Formula	Symmetry	Method	Cell volume per atom [A^3/atom]
monoclinic HfTiZr2S8	#5	rev-vdW-DF2	21